First-principles data

BLYP predicts that cubic RuCs2Cl6 in Fm-3m has a cell volume (Z = 4) of 1264 Å³ and a volume per atom of 35.11 Å³.
hybrid DFT (HSE06) predicts that MnNi$_5$ in P$\bar{6}$2m (remark: doubtful) has a unit cell volume of 70.04 Å³ and a number of formula units Z of 1.
N12 gives Ni$_2$RhAl$_4$ in R$\bar{3}$m a conventional cell volume (hexagonal axes) of 278.2 Å³ and a number of atoms in the cell of 21.
DFT (r2SCAN) gives BaLa$_2$Zn$_3$ in P4/mmm a conventional cell volume of 171.5 Å³, a number of formula units Z of 1 and a volume per atom of 28.58 Å³.
SOGGA predicts that SrAgBr6 in P-1 has a unit cell volume of 271.4 Å³ and a number of atoms in the cell of 8.
DFT (r2SCAN) gives Ca$_3$Ag$_3$As$_2$Sb in P$\bar{6}$2m a unit cell volume (Z = 1) of 202.4 Å³.
DFT (r2SCAN) predicts that zinc-blende BeSe in F$\bar{4}$3m has a unit cell volume (8 atoms) of 138.0 Å³.
DFT (r2SCAN) predicts that Ni$_4$In$_3$Sn$_3$ in P2/c has a cell volume V of 358.6 Å³ and a number of formula units Z of 2.
r²SCAN+U gives TlCr(SO$_4$)$_2$ in C2/m a volume of the unit cell of 340.1 Å³ and a number of formula units Z of 2.
DFT-PBE predicts that Nb in Im$\bar{3}$m has a unit cell volume (2 atoms) of 36.58 Å³.
PET-OMAD-S (machine-learned potential) gives ZrTaSi$_2$ in Pmmm a volume of the conventional unit cell of 65.77 Å³ and a number of atoms in the cell of 4.
DFT-PBE gives Bi2SiO5 in Cmc21 a volume of the conventional unit cell of 465.5 Å³, a number of atoms in the cell of 32 and a volume per atom of 14.55 Å³.
r²SCAN+rVV10 predicts that InAlTe$_3$ in Cc has a unit-cell volume of 679.0 Å³, a number of atoms in the cell of 20 and a volume per atom of 33.95 Å³.
optB86b-vdW predicts that BSCl in P3m1 has a volume of the conventional unit cell (3 atoms) of 50.13 Å³.
rSCAN predicts that TiAl3 in P63/mmc has a cell volume V of 124.7 Å³, a number of formula units Z of 2 and a volume per atom of 15.59 Å³.
CHGNet 0.3.0+D3(BJ) (machine-learned potential) predicts that Bi$_2$Se$_2$Te in R3m (remark: doubtful: it relaxed to a cell whose proportions differ from the given one's by over 8%) has a conventional cell volume (hexagonal axes) of 442.7 Å³, a number of formula units Z of 3 and a volume per atom of 29.51 Å³.
DFT (r2SCAN) gives Li2InGaO4 in I-4 a cell volume of 188.1 Å³ and a number of formula units Z of 2.
DFT (r2SCAN) gives BiRhSe in P2$_1$3 a unit cell volume (12 atoms) of 254.9 Å³.
SevenNet-0 (machine-learned potential) predicts that Ag$_2$PtGa in F$\bar{4}$3m has a volume of the unit cell of 264.3 Å³ and a number of formula units Z of 4.
DFT (r2SCAN) gives Pb$_4$SnS$_2$Se$_3$ in Cm a unit cell volume of 557.6 Å³ and a number of atoms in the cell of 20.
DFT-PBEsol gives InGaAlVAs4 in Pm a cell volume V (8 atoms) of 191.2 Å³.
DFT (r2SCAN) gives Be2Hf7O16 in Fm-3m a volume of the unit cell of 1134 Å³ and a number of formula units Z of 4.
SevenNet-l3i5+D3(BJ) (machine-learned potential) gives BaSrSn$_2$O$_4$ in P2$_1$ a cell volume of 298.6 Å³ and a number of formula units Z of 2.
DFT-PBEsol gives RhSn$_2$ in Pnma a volume of the unit cell (12 atoms) of 237.1 Å³.